With DFT-r2SCAN, we obtain for Sc₄Y₃LaO₁₂ (Pm) (300 K) a phonon thermal conductivity along the a axis of 3.0 W/m·K, a LTC along the b-axis of 2.8 W/m·K and a LTC along the c-axis of 3.1 W/m·K.